First-principles data

NbGeC2 in P3m1, -2% biaxial strain parallel to (0001) / rev-vdW-DF2 / density of states within about 0.4 eV of the Fermi energy: 0.344 states/eV per atom
Sr4Ni3PdIn4 in Pm, -1% biaxial strain parallel to (010) / DFT (PBEsol) / volume: 23 A^3/atom
BaSeCl in Immm / r2SCAN+rVV10 / electron effective mass for density of states calculations: 2.7 m_0 / NC (300 K): 1.1e+20 per cm³ / energy separation to the next conduction band: 1.24 eV / mh: 1.7 m_0 / density-of-states mass md* for holes: 3.2 m_0 / valence band effective density of states Nv at 300 K: 1.5e+20 per cm³
KYCu2O4 in P4/mmm / r2SCAN meta-GGA / average second-order on-site IFC of K atoms: 52 N/m / average second-order on-site IFC of Y atoms: 180 N/m / average second-order on-site IFC of Cu atoms: 229 N/m / average second-order on-site IFC of O atoms: 153 N/m